First-principles data

| Formula | Symmetry | Case | Theory | Mobility of electrons at 300 K by AMSET [cm²/(V s)] | Mobility of electrons at 300 K by AMSET along the second-best axis [cm²/(V s)] | Share of polar phonons in the pure crystal's scattering of electrons at 300 K [%] | Rate at which polar phonons scatter electrons in the pure crystal at 300 K [per ps] | Mobility with 10¹⁹ electrons per cm³ at 300 K by AMSET [cm²/(V s)] | Conductivity with 10¹⁹ electrons per cm³ at 300 K by AMSET [S/cm] | experiment |
|---|---|---|---|---|---|---|---|---|---|---|
| indium gallium oxide (InGaO3) | R-3 | temperature: 300, bands: hse06, carriers: electrons, doping: 19 | AMSET (r2SCAN's bands fitted to HSE06's, with spin-orbit coupling) | 355 | 354 | 97 | 20.5 | 217 | 348 | InGaO3 (amorphous): electron mobility 1 cm²/(V s) (film, 1e+18 carriers per cm³, Hall mobility, approximate, 50% Ga ion content) |